Simulation summary

| crystal | symmetry | functional | result |
|---|---|---|---|
| tetragonal K₅AuO₂S | #123 | PBEsol | shear modulus (Hill average) 12.55 GPa; Young's modulus (Hill average) 32.69 GPa; elastic constant C11 51.35 GPa; elastic constant C12 7.57 GPa; elastic constant C13 14.80 GPa |
| NbCoSn | P-62m | PET-OMat-S (machine-learned potential) | shear modulus (Hill average) 41.17 GPa; Young's modulus (Hill average) 113.8 GPa; elastic constant C11 203.6 GPa; elastic constant C12 160.8 GPa; elastic constant C13 132.8 GPa; elastic constant C33 190.2 GPa |